DFT results

orthorhombic Pt4CuAl (space group Cmmm) | DFT (r2SCAN) | magnetic moment: 0.00 μB/formula unit
Ni(NO3)2 (space group I41/a) | r²SCAN+U+rVV10 | magnetic moment: 0.00 μB per formula unit
tetragonal VFe2Co3Pd6 (space group P4/mmm) | DFT (r2SCAN) | total spin moment: 10.55 μB per formula unit
tetragonal FeCl4 (iron tetrachloride) (space group I-42m) | DFT (LDA) | total spin moment: 4.0 μB/formula unit
trigonal BaIr2O6 (space group P-31m) | DFT (r2SCAN) | magnetic moment: 0.00 μB/formula unit
tetragonal Co2TlP2 (space group I4/mmm) | DFT (r2SCAN) | total magnetic moment per formula unit: 0.00 μB
tetragonal CsAuH3 (space group P4_2/mnm) | r²SCAN+rVV10 | magnetic moment per formula unit: 0.00 μB
O'3-sodium nickel oxide (space group C2/m) | r²SCAN+U | total spin moment: 0.00 μB/formula unit